DFT results

compound; space group; method; average Sr Bader charge [e]; average Pd Bader charge [e]; average Ge Bader charge [e]
Sr2Pd3Ge; R-3m; r2SCAN meta-GGA; 1.31; -0.73; -0.42